First-principles data

Q: What does r²SCAN give for ordered Cd0.5Zn0.5GeP2 (I-4, #82)?
A: The energy of formation is -0.22 eV/atom.